DFT results

strontium zincate (Pnma), strontium on the zinc site (Sr_Zn), optimal growth conditions for forming the defect
functional: r2SCAN with HSE06 band edges
remark: further charges may be stable
formation energy at the VBM for charge state 0: 1.58 eV

MgLaGe2 (P4/mmm)
functional: SCAN
near-Fermi-level density of states (DOS, window half-width ≈ 0.2 eV): 0.451 states/eV per atom
avg. Fermi velocity v_F: 7.314 10⁵ m/s

Ba2Zn3Si4 (C2/m)
functional: r²SCAN
bulk modulus K: 62 GPa

FeScSe3 (P3m1)
functional: r2SCAN+rVV10
E_f: -1.09 eV atom⁻¹

RuGe2 (C2/m)
functional: PBEsol
near-Fermi-level density of states (DOS, window half-width ≈ 0.2 eV): 0.228 states/eV per atom

Ga0.378In0.622Sb (F-43m), random alloy
functional: HSE06
calculated E_gap with SO coupling: 0.23 eV
calculated E_g bowing factor: 0.43 eV

Fe7Ga (Fm-3m)
functional: PET-OMat-S (machine-learned potential)
wavenumber of the lowest-lying optical phonon at the Brillouin zone centre (negative if imaginary): 118.9 cm^-1

(001) chalcopyrite zinc silicon diphosphide surface (I-42d), half a plane of P termination above ZnSi
functional: r²SCAN
surface energy: 1.27 J m-2

CsLiMg6(BF4)14 (P-3)
functional: r²SCAN
V/N: 15.5 A^3/atom

Pm-3m ScPd3(100) on Fd-3m Si(100)
functional: r2SCAN+rVV10
minimum atom–atom distance between film and substrate: 2.37 angstrom
interface dipole (ID): -0.396 eV

pyrite-type zinc dioxide
functional: r²SCAN
a-axis length: 4.873 angstrom
mass per unit volume: 5.591 g/cm³
mean nearest-neighbour (NN) spacing: 1.687 angstrom
shortest O–neighbor distance in the first coordination shell: 1.481 angstrom
largest O–ligand distance in the first coordination shell: 1.481 angstrom
lab value: a = 4.871 Å (cubic, X-ray diffraction), density 5.5 g/cm³ (298 K)

TaPd (P4/nmm)
functional: r²SCAN
bulk modulus K: 221 GPa